{"formula": "zinc manganese tantalum oxide Zn₂MnTa₂O₈", "sg": "C2/c", "xc": "r2SCAN+U", "energy above hull [meV/atom]": 8, "density [g/cm³]": 7.48, "formation energy with spin-orbit coupling [eV/atom]": -2.594}
{"formula": "Sr2Zn3Ga4Ge", "sg": "P-4m2", "case": "neutral O interstitial, 30-atom cell, from the pure elements", "xc": "N12", "remark": "doubtful: it includes the strain energy of another functional's geometry", "formation energy [eV]": -2.47}
{"formula": "cobalt silicide CoSi₄", "sg": "P3₁21", "xc": "r²SCAN", "volume [Å³/atom]": 13.7}
{"formula": "body-centered cubic Mo(100)/orthorhombic LiC(101)", "xc": "r2SCAN+rVV10", "shortest distance across [Å]": 2.05, "interface dipole [eV]": 1.69}